With r²SCAN, we obtain for tetragonal CrK2I4 [No. 139] a net magnetic moment of 0.00 μB per formula unit.
With r²SCAN+rVV10, we obtain for trigonal Cd2SrSb2 [No. 164] a net magnetic moment of 0.00 μB per formula unit.
With r²SCAN, we obtain for FeRhGe [P-62m] a net magnetic moment of 2.99 μB per formula unit.
Calculations on hexagonal BiNiLaH2 [No. 194] with r²SCAN yield a net magnetic moment of 0.00 μB per formula unit.
With r²SCAN, we obtain for monoclinic Cu4LaCa2O8 [No. 13] a net magnetic moment of 0.00 μB per formula unit.
With r²SCAN+U+rVV10, we obtain for monoclinic Ga2Mn3Br8 [No. 12] a net magnetic moment of 0.00 μB per formula unit.
With r²SCAN, we obtain for rhombohedral Zn3AuNiY [No. 160] a net magnetic moment of 0.00 μB per formula unit.
With r²SCAN, we obtain for tetragonal BAs [No. 136] a net magnetic moment of 0.00 μB per formula unit.
With r²SCAN, we obtain for orthorhombic LaBaAgTe3 [No. 63] a net magnetic moment of 0.00 μB per formula unit.
Calculations on L21 AlVMn2 with revPBE yield a net magnetic moment of 2.0 μB per formula unit.
With vdW-DF-cx, we obtain for VO2(R) a net magnetic moment of 1.00 μB per formula unit.
With r²SCAN, we obtain for monoclinic TcMg2H7 [No. 15] a net magnetic moment of 0.00 μB per formula unit.
With r²SCAN+rVV10, we obtain for orthorhombic PtLi2S2 [No. 71] a net magnetic moment of 0.00 μB per formula unit.
With r²SCAN+U, we obtain for orthorhombic AlIn2FeO6 [No. 73] a net magnetic moment of 0.00 μB per formula unit.
With r²SCAN+rVV10, we obtain for Ca6BiS2ClF10 [I4mm] a net magnetic moment of 0.00 μB per formula unit.
With r²SCAN, we obtain for rhombohedral Cu2BN [No. 160] a net magnetic moment of 0.00 μB per formula unit.